MS2 gives ordered Cd0.5Hg0.5S [P3m1, #156] (under biaxial strain of +2.4% in the (0001) plane) an energy relative to the unstrained structure of 7.746 meV/atom and an average in-plane normal stress (+ tensile, − compressive) of 2.089 GPa. DFT (r2SCAN) predicts that ZnCuIr2 [C2/m, #12] has a bandgap calculated with spin–orbit coupling (SOC) of 0.00 eV. r2SCAN+rVV10 gives the (011) surface of CaB2O(OH)6·2H2O [P-1] (ending in H over H) a surface relaxation Δz of the outer H atoms (relative to the slab center, outward positive) of -0.02 Å. DFT (r2SCAN) predicts that Pt2Ir4Rh3 [C2/m, #12] has an unscreened Drude plasma energy of 6.81 eV, a minimum unscreened plasma energy over polarizations of 6.27 eV, a plasmonic quality factor −ε1/ε2 at 633 nm of 0.84, a fraction of incident sunlight absorbed by an opaque specimen of 19 %, a light transmittance τv of a 10 nm layer of 10 % and a width of the photon-energy range with hyperbolic dispersion of 0.00 eV. hybrid DFT (HSE06) predicts that half-Heusler NiDySb has a S (undoped, 300 K) of 233 μV K⁻¹, a S (undoped, 600 K) of 100 μV K⁻¹ and a S (undoped, 900 K) of 54 μV K⁻¹. hybrid DFT (HSE06) predicts that C on O's site next to interstitial Ga in beta-Ga2O3 [C2/m] (remark: C_O–Ga_i(+6) may not be converged) has a metastable transition level ε(6+/5+) measured from the VBM of 1.64 eV and a metastable transition level ε(6+/5+) measured down from the CBM of 2.54 eV. HISS gives Li5NBr2 [Immm] (at 8 GPa) a theoretical energy band gap of 3.97 eV. r2SCAN+rVV10 predicts that tetragonal PdS(110) on top of hexagonal BN(0001) has an interfacial work of separation of 0.24 J/m², a shortest distance across the interface of 3.23 Å and an interfacial dipole of 0.27 eV. DFT (r2SCAN) predicts that VNbC2 [R-3m, #166] (remark: metallic, and in good metals electrons carry most of the heat) has a Wiedemann–Franz estimate of the electron thermal conductivity in PBEsol at 300 K of 23 W/m-K, a K/μ of 1.32, a longitudinal wave velocity of 9.09 km/s, a transverse sound velocity of 5.58 km/s, a vm of 6.15 km/s, a T_Debye of 847 K and a κ_min of 2.4 W/m-K. r2SCAN+U predicts that PaFeBiO6 [Cmm2, #35] has an abs(m_spin) on Fe (SOC) of 3.98 μ_B. r2SCAN+rVV10 gives Mn2Ga2Se5 [P-3m1] (at 300 K) a median phonon group velocity (heat-carrying modes, minimum-κ direction) of 1.4 km/s and a median phonon scattering time for heat-carrying modes in the direction of poorest heat conduction of 85 ps. DFT (PBEsol) gives Sc2Ba3S6 [I4/mmm, #139] (constrained to the Ba3Lu2S6 lattice) a theoretical minimum vertical band gap of 1.228 eV.